{"formula": "CsFeMoF6", "sg": "Imma, no. 74", "xc": "r2SCAN+U", "total spin moment [μB per formula unit]": 3.00}